Computed values

## CaIn7 [No. 225]
r2SCAN meta-GGA results
volume of the unit cell (32 atoms): 837.1 Å³

## W5Se8 [No. 12]
PET-MAD-S 1.6 (machine-learned potential) results
volume of the unit cell (Z = 2): 513.8 Å³